HSE06 predicts that BaReH9 in Cmcm has an electronic contribution to the dielectric constant of 3.52, a n of 1.87, a birefringence Δn of 0.040, an electronic zero-frequency reflectivity R(0) of 0.093 and an optical polarizability of 12.3 Å³ per formula unit. r²SCAN+rVV10 shifted to the HSE06 gap gives rhombohedral NaSmTe2 in No. 166 a long-wavelength limit of the optical refractive index n∞ of 2.63, an electronic contribution to the dielectric constant of 6.90, an index of refraction at 589 nm of 2.98, a Δn (long-wavelength limit) of 0.172, a Δn(589 nm) of 0.308 and a direct absorption edge (α = 1 μm⁻¹) of 2.82 eV. r2SCAN gives Y2RuIrIn in Imm2 an EFG tensor eigenvalue Vzz for Y of -6.36 ×10²¹ V/m², an asymmetry parameter of the electric field gradient at Y of 0.41, an EFG tensor eigenvalue Vzz for Ru of -6.02 ×10²¹ V/m², an absolute value of the nuclear quadrupole coupling constant of ruthenium of 67.0 MHz and a highest nuclear quadrupole resonance frequency of ruthenium of 20.1 MHz. r²SCAN+rVV10 with HSE06 band edges predicts that Fm-3m HfO2(110) on I-42d SiO2(100) has a valence band offset of HfO2 with respect to SiO2 of 0.81 eV and a conduction band offset of HfO2 with respect to SiO2 of -1.58 eV. r²SCAN with hybrid band edges predicts that amorphous Ta0.8Dy0.2O1.97N0.22 on 4H-SiC (remark: a learned potential made the glass; 4f levels left out) has a valence-edge offset (barrier for holes from 4H-SiC into Ta0.8Dy0.2O1.97N0.22) of 1.697 eV. PET-OMat-S (machine-learned potential) gives NbZr2C in Cmcm (+3% biaxial strain in the (010) plane) (remark: without LO-TO splitting) a maximum zone-center phonon frequency (no LO-TO splitting) of 443 1/cm. PET-OMat-S (machine-learned potential) gives cubic Pt6AgSb in No. 225 (remark: without LO-TO splitting) a maximum zone-center phonon frequency (no LO-TO splitting) of 189 1/cm. Meep, on r²SCAN predicts that cubic Fe3Ag in No. 221 has an extinction ratio of the wire-grid polariser at a wavelength of 365 nm of 25.6 dB and a WGP transmittance at 365 nm of 67 %. HSE06 gives monoclinic Ag3FeV2O8 in No. 15 an electronic contribution to the dielectric constant of 4.91, a n of 2.22, a birefringence Δn of 0.014, an electronic zero-frequency reflectivity R(0) of 0.143 and an optical polarizability of 24.3 Å³ per formula unit. r2SCAN gives orthorhombic NbTcP in No. 62 an enthalpy of formation of -0.8 eV atom⁻¹. r²SCAN+U shifted to the HSE06 gap gives monoclinic Ca2FeAl2Si3O13 in No. 11 a long-wavelength limit of the optical refractive index n∞ of 1.80, an electronic contribution to the dielectric constant of 3.23, an index of refraction at 589 nm of 1.89, a Δn (long-wavelength limit) of 0.067, a Δn(589 nm) of 0.150 and a direct absorption edge (α = 1 μm⁻¹) of 1.94 eV. r²SCAN+rVV10 gives F-43m GaN(110) on Pna21 CdP2(100) a work per unit area to separate the interface into two free surfaces of 0.728 J m⁻², a minimum distance across the interface d_min of 2.26 Å and a dipole potential step across the interface of 0.535 eV. r2SCAN gives Cu/AlGaSb2(110) a specific interfacial energy of 0.83 J m⁻². r2SCAN gives orthorhombic Hf3Fe2Si3 in No. 63 a Hf 5d partial density of states at the Fermi level per eV per Hf atom of 0.48, a Fe 3d partial density of states at the Fermi level per eV per Fe atom of 0.72 and a Si 3p partial density of states at the Fermi level per eV per Si atom of 0.085. r²SCAN+rVV10 predicts that orthorhombic RbCeNiSe3 in No. 63 has a magnetic moment of 0.0 μ_B/atom. r2SCAN gives tetragonal Cs2MoOF5 in No. 107 (under biaxial strain of -3.6% in the (001) plane) a volume per atom of 20 Å³ per atom. r²SCAN + SOC gives conduction electrons in tetragonal lithium yttrium borohydride in No. 111 a peak relaxation-time-normalized power factor at 300 K of 10 ×10¹⁰ W/(m K² s), a peak relaxation-time-normalized power factor at 600 K of 20 ×10¹⁰ W/(m K² s) and a peak relaxation-time-normalized power factor at 900 K of 28 ×10¹⁰ W/(m K² s). r²SCAN+rVV10 with HSE06 band edges predicts that TiN(001) on Mg2SiO4(100) (olivine structure) has an Ec − EF at the interface of 2.08 eV. r2SCAN gives the (001) orthorhombic Dy2Ta3Ge4 surface in No. 62 an E_vac − EF of 3.9 eV. HSE06 gives the (0001) surface of Rh3Ga2Al2 in R-3m (6.7 Å film) a DOS within ~0.2 eV of EF of 0.429 states/eV per atom. r2SCAN gives rhombohedral ordered OsGe0.75Si0.25 in No. 146 an enthalpy of formation of 0.0 eV atom⁻¹. LDA predicts that HfMn4Zn in F-43m has a DOS within ~0.4 eV of EF of 1.222 states/eV per atom. PBEsol predicts that tetragonal BaMgCu in No. 129 (under biaxial strain of +1% in the (001) plane) has a volume per atom of 28 Å³ per atom. r2SCAN gives hexagonal Gd2Zn6Ge3 in No. 189 a theoretical density of 7.76 g/cc, a decomposition energy (negative if stable) of -1 meV atom⁻¹, an E_coh of 3.03 eV atom⁻¹ and a N(EF) of 0.14 per eV per atom.